First-principles data

r2SCAN meta-GGA run on Y4O5Se (space group P-3m1) finished: volume of the unit cell (Z = 1) = 153.3 Å³, volume per atom = 15.33 Å³